Within r2SCAN+rVV10, AlBr2F (space group #71) is found to have a D_calc of 4.10 g cm⁻³, a ΔE vs. competing phases of 48 meV per atom and an E_coh of 3.97 eV atom⁻¹.

BaLuCuFeO5 (space group #99) was studied in r2SCAN+U, where its D_calc equals 7.43 g cm⁻³.

MnInGaO4 (space group #160) (constrained to the CuInGaO4 lattice) was studied in r²SCAN, where its calculated energy gap equals 0.00 eV.

Within GGA-PBEsol, ordered Rb0.75Na0.25Br (space group #221) is found to have a mh* (harmonic average over directions) of 1.237 mₑ, a polycrystalline shear modulus in the Voigt-Reuss-Hill approximation of 7.53 GPa, a Hill-averaged Young's modulus of 19.37 GPa, a highest Γ-point phonon frequency of the simulation cell of 108.8 cm-1, a polycrystalline Poisson's ratio ν (Hill average) of 0.287 and an isotropic aggregate VP of 2.753 km/s.

c-boron phosphide was studied in r2SCAN+rVV10, where its net magnetic moment μ equals 0.00 μB/atom.

Zr3Po3I2Cl12 (space group #3) was studied in r2SCAN with spin-orbit coupling, where its r2SCAN spin splitting at the conduction band minimum equals 255 meV, its linear spin-splitting coefficient at the conduction band minimum (r2SCAN) equals 2.09 eV Å, its Rashba contribution to the spin texture at the conduction band edge (r2SCAN) equals 0.0 %, its proportion of conduction band edge spin polarization along one axis, r2SCAN meta-GGA equals 100 %, its r²SCAN-calculated overall uniaxial share of spin polarisation at the conduction band edge equals 100 % and its valley splitting at the valence band maximum (r2SCAN) equals 0.000 meV.

LaNi2Sn2 (space group P4/nmm) was studied in r²SCAN, where its D_calc equals 8.07 g cm⁻³, its ΔE vs. competing phases equals -14 meV per atom, its E_coh equals 4.53 eV atom⁻¹ and its DOS(EF) equals 0.63 per eV per atom.

W2AlN (space group P63/mmc) was studied in r²SCAN, where its minimum optical phonon frequency ω_min at the Γ point (imaginary modes negative) equals 13.02 cm-1.